Computed values

According to GGA-PBEsol, InTaTe₄ in P2/c, no. 13 has a mean density of states in a window of roughly ±0.4 eV centred on E_F of 0.498 states/eV per atom. At the vdW-DF3-opt2 level, Ta₃Nb₄CN₆ in I4mm, no. 107 shows a mean density of states in a window of roughly ±0.4 eV centred on E_F of 0.418 states/eV per atom. At the BEEF-vdW level, a neutral Ag vacancy (VAg) in Sc₄Pt₂PdAg in R3̄m, no. 166 (32-atom cell) shows a mean density of states in a window of roughly ±0.4 eV centred on E_F of 0.784 states/eV per atom. According to r²SCAN, monoclinic Nb₆C₅ has a mean density of states in a window of roughly ±0.4 eV centred on E_F of 0.345 states/eV per atom. At the SCAN level, HfPd₉Si₂ in P4/mmm, no. 123 shows a mean density of states in a window of roughly ±0.4 eV centred on E_F of 0.355 states/eV per atom. According to GGA-PBEsol, Mn₄NiPd₃ in I4/mmm, no. 139 (remark: not the ground state) has a mean density of states in a window of roughly ±0.4 eV centred on E_F of 0.603 states/eV per atom, a spin polarization near the Fermi level of -40.72 %, a largest local spin magnetic moment μ_spin of 3.746 Bohr magnetons, a spin-orbit-induced magnetic anisotropy energy (positive for an easy axis) of 0.004 meV per atom, a K_u of 0.043 MJ/m³ and an element-resolved orbital moment for the most magnetic element of 0.010 Bohr magnetons. According to r²SCAN, a neutral B interstitial in Ti4NiAl7 in Immm (36-atom cell) has a mean density of states in a window of roughly ±0.4 eV centred on E_F of 0.487 states/eV per atom. According to r²SCAN+rVV10, TiV₂ in Fd3̄m, no. 227 has a mean density of states in a window of roughly ±0.4 eV centred on E_F of 2.230 states/eV per atom. According to r²SCAN+D3(BJ), Sr₂Pd₂Ga in Fdd2, no. 43 has a mean density of states in a window of roughly ±0.4 eV centred on E_F of 0.472 states/eV per atom. According to GGA-PBEsol, neutral antisite W on the vanadium sublattice (W_V) in V₆WO₁₂ in R3̄, no. 148 (38-atom cell) (remark: doubtful: the cell isn't fully relaxed) has a mean density of states in a window of roughly ±0.4 eV centred on E_F of 0.634 states/eV per atom, a spin polarization near the Fermi level of 62.81 %, a net spin magnetization integrated over the cell of 21.86 Bohr magnetons and a largest local spin magnetic moment μ_spin of 1.586 Bohr magnetons. According to HSE12s, neutral antisite Sc on the Sn sublattice (ScSn) in Sc₃SnCN in P3̄m1, no. 164 (36-atom cell) (remark: doubtful: the average over energy may be far from the value at the Fermi level itself, and can even change the other way) has a mean density of states in a window of roughly ±0.4 eV centred on E_F of 0.307 states/eV per atom. According to r²SCAN, a Ni dopant on a Pt site (NiPt) (5-fold site) in SrPt₃Ga₄ in P4/mmm, no. 123 (16.7% Ni) has a mean density of states in a window of roughly ±0.4 eV centred on E_F of 0.440 states/eV per atom. At the vdW-DF2 level, VFe₅S₈ in Pm, no. 6 (-2.4% biaxial strain in the (001) plane, other dimensions held) shows a mean density of states in a window of roughly ±0.4 eV centred on E_F of 0.715 states/eV per atom. According to GGA-PBEsol, a Cl dopant on a N site (ClN) (next to 6 Hf) in Hf₃ZrCN₂ in R3m, no. 160 (1 in 8) has a mean density of states in a window of roughly ±0.4 eV centred on E_F of 0.418 states/eV per atom. According to r²SCAN+SOC, an In dopant on a Zn site (InZn) in Ba₄Au₃Zn in Pmm2, no. 25 (1 in 4) has a mean density of states in a window of roughly ±0.4 eV centred on E_F of 0.722 states/eV per atom. At the rVV10 level, a neutral S vacancy (VS) (site 4 of 7) in TaW₃S₇Te in P1, no. 1 (24-atom cell) (remark: doubtful: it relaxed to a cell whose proportions differ from the given one's by over 8%) shows a mean density of states in a window of roughly ±0.4 eV centred on E_F of 0.212 states/eV per atom. According to r²SCAN, iron carbodiimide in P6̄m2, no. 187 (remark: doubtful: the run may have ended in a false, metastable or unconverged electronic or spin state) has a mean density of states in a window of roughly ±0.4 eV centred on E_F of 0.380 states/eV per atom. At the HSE level, a neutral Zn vacancy (next to 12 Zn) in RhZn7 in Fm-3m (32-atom cell) shows a mean density of states in a window of roughly ±0.4 eV centred on E_F of 0.294 states/eV per atom. At the HSE level, FeMn2CoNi8 in P-31m shows a mean density of states in a window of roughly ±0.4 eV centred on E_F of 0.392 states/eV per atom, a spin polarization near the Fermi level of -44.28 % and a largest local spin magnetic moment μ_spin of 4.031 Bohr magnetons. At the BEEF-vdW level, Pt₂Bi₃Te in P3̄, no. 147 shows a mean density of states in a window of roughly ±0.4 eV centred on E_F of 0.490 states/eV per atom. At the HSE level, Au₃Ag₂In in P2/m, no. 10 shows a mean density of states in a window of roughly ±0.4 eV centred on E_F of 0.250 states/eV per atom. At the r²SCAN level, a Cu dopant on a Pt site (CuPt) in YPtPdIn in F4̄3m, no. 216 (1 in 8) shows a mean density of states in a window of roughly ±0.4 eV centred on E_F of 0.458 states/eV per atom. According to HSE, MgPt₄Zn₃ in I4/mmm, no. 139 has a mean density of states in a window of roughly ±0.4 eV centred on E_F of 0.187 states/eV per atom. According to GGA-PBEsol, WMoSn in I4/mmm, no. 139 has a mean density of states in a window of roughly ±0.4 eV centred on E_F of 0.399 states/eV per atom.